First-principles data

Within r2SCAN meta-GGA, monoclinic HfK2F4BrCl (Cm) (external pressure of 6 GPa) is found to have a longest distance from K to its first shell of neighbours of 2.680 Å and a change in volume of -18.51 %.
Within HSE06 hybrid DFT, KCO2H (Cmcm) (-1% biaxial strain in the (100) plane) is found to have a longest distance from K to its first shell of neighbours of 3.513 Å and a strain normal to the (100) plane of 0.600 %.